orthorhombic LaNi3Cu2 in Cmmm
functional: DFT-r2SCAN
electrons per atom (filled shells, La 5d): 2.5
band centre from the Fermi level (filled shells, La 5d): -2.86 eV
electrons per atom (filled shells, La 4f): 0.2
band centre from the Fermi level (filled shells, La 4f): -1.84 eV
electrons per atom (filled shells, Ni 3d): 8.9
band centre from the Fermi level (filled shells, Ni 3d): -1.54 eV